{"formula": "TlMgSbBr6", "sg": "P312", "case": "at 2 GPa", "xc": "GLLB-SC", "harmonic average of the effective mass of holes over crystal directions [m0]": 1.668}
{"formula": "O6SrV2", "sg": "#12", "xc": "DFT (r2SCAN)", "harmonic average of the effective mass of holes over crystal directions [m0]": 1.627}
{"formula": "moganite (O2Si)", "sg": "#15", "xc": "DFT (r2SCAN)", "harmonic average of the effective mass of holes over crystal directions [m0]": 3.081}
{"formula": "C6H6N2O2Te", "sg": "P-1", "case": "at 0.5 GPa", "xc": "r²SCAN+D3(BJ)", "harmonic average of the effective mass of holes over crystal directions [m0]": 1.985}
{"formula": "AgCuSe6Sr2Y2", "sg": "#38", "xc": "DFT-PBEsol", "harmonic average of the effective mass of holes over crystal directions [m0]": 0.397}
{"formula": "CdF4Ni", "sg": "#65", "xc": "PBEsol+U", "remark": "doubtful", "harmonic average of the effective mass of holes over crystal directions [m0]": 1.491}
{"formula": "O3Te", "sg": "#114", "case": "external pressure of 2 GPa", "xc": "rev-vdW-DF2", "remark": "doubtful: the gap is so narrow that the bands may be inverted", "harmonic average of the effective mass of holes over crystal directions [m0]": 3.005}
{"formula": "F6InY", "sg": "#225", "xc": "hybrid DFT (HSE06)", "remark": "doubtful", "harmonic average of the effective mass of holes over crystal directions [m0]": 3.957}
{"formula": "O6PtY2Zn", "sg": "#12", "xc": "DFT-PBEsol", "harmonic average of the effective mass of holes over crystal directions [m0]": 1.549}
{"formula": "BrCdClFK", "sg": "#1", "xc": "AM05", "remark": "doubtful", "harmonic average of the effective mass of holes over crystal directions [m0]": 4.275}
{"formula": "AgBa2CuF2Te2", "sg": "#115", "xc": "r²SCAN+D3(BJ)-ATM", "harmonic average of the effective mass of holes over crystal directions [m0]": 0.580}
{"formula": "Cs2NaNF6", "sg": "Fm-3m", "xc": "r²SCAN+D3(BJ)", "remark": "doubtful", "harmonic average of the effective mass of holes over crystal directions [m0]": 7.147}
{"formula": "O8Sr3V2", "sg": "#5", "xc": "DFT-PBEsol", "remark": "doubtful", "harmonic average of the effective mass of holes over crystal directions [m0]": 2.100}
{"formula": "CdSiSb2", "sg": "I-42d", "xc": "DFT (LDA)", "remark": "doubtful: the gap is so narrow that the bands may be inverted", "harmonic average of the effective mass of holes over crystal directions [m0]": 0.046}
{"formula": "Al2C6Cl10N2S4", "sg": "#2", "case": "uniaxial strain ∥ [001]: -2%", "xc": "r²SCAN+D4", "remark": "doubtful", "harmonic average of the effective mass of holes over crystal directions [m0]": 2.632}
{"formula": "Na2O2Zn", "sg": "#72", "xc": "DFT-PBEsol", "remark": "doubtful", "harmonic average of the effective mass of holes over crystal directions [m0]": 1.341}